r²SCAN shifted to the HSE06 gap gives tetragonal NaMgAs in P4/nmm, #129 a static refractive index n(0) of 2.67, an ε_∞ of 7.15, an index of refraction n for 589 nm light of 3.06, a Δn(λ → ∞) of 0.067, a Δn(589 nm) of 0.066 and a direct absorption onset at α = 1 μm⁻¹ of 1.82 eV.